Simulation summary

r2SCAN+rVV10 run on tetragonal NbP(001)/cubic FeS2(100) junction finished: shortest distance across = 2.35 Å